## Ca5Ir3O12 [P-62m, hexagonal]
r2SCAN meta-GGA results
magnetic moment: 1.66 μB/formula unit

## Mn8FeGe [I41/amd, tetragonal]
r2SCAN meta-GGA results
magnetic moment: 0.00 μB/formula unit

## Rh8Co [I4/mmm, tetragonal]
HSE06 hybrid DFT results
remark: not the ground state; doubtful
magnetic moment: 6.81 μB/formula unit

## Rb3Mg2PuCl9 [P-3m1, trigonal]
r2SCAN+rVV10 results
magnetic moment: 6.0 μB/formula unit

## CaZn2Si2 [I4/mmm, tetragonal]
r2SCAN meta-GGA results
magnetic moment: 0.00 μB/formula unit

## YCo2P2 [Fmmm, orthorhombic]
DFT (PBEsol) results
remark: another spin order may be lower
magnetic moment: 1.20 μB/formula unit

## Mg8Zn3O11 [R-3m, rhombohedral]
HSE06 hybrid DFT results
magnetic moment: 0.00 μB/formula unit

## YAl7Cr8Sb8O48 [Cmm2, orthorhombic]
r2SCAN+U results
remark: the magnetic order is undecided
magnetic moment: 16.00 μB/formula unit